Crystal	Space group	Functional	Result
monoclinic Ac2Mn2S5	C2/m	r²SCAN shifted to the HSE06 gap	refractive index at 589 nm in a direction 26° from the b axis 2.63; refractive index for 589 nm light polarised at an angle of 45° to the a-axis 2.64; refractive index n for 589 nm light polarised at 18° to the c axis 2.78
LiNb2O5	Cmcm	r²SCAN	electron–phonon coupling constant λ 0.24; share of the total EPC constant due to the three lowest-frequency phonon branches 7 %; Tc 0.00 K; Tc^aniso 0.00 K; phonon-enhanced Sommerfeld coefficient 3.2 mJ/(K² mol of formula units); spin-summed density of states at the Fermi energy 0.14 per eV per atom
Zr2ZnAl2	C2/m	r²SCAN	C46 -2.9 GPa
triclinic NiPd2Zn9	P-1	r²SCAN	ρλ along the worst axis 13.9 ×10⁻¹⁶ Ω m²